Calculations on ErWO4Br (space group P-1, No. 2) with r2SCAN shifted to the HSE06 gap (remark: 4f levels left out) yield a direct absorption edge (α = 1 μm⁻¹) of 4.59 eV, a calculated absorption onset relative to the band gap of 0.89 eV, a direct absorption edge (α = 10 μm⁻¹) of 5.14 eV, a linear absorption coefficient (direct transitions, 589 nm) of 0.00 per μm and an ideal solar cell efficiency for a 0.5 μm thick absorber with direct absorption only of 0.0 %.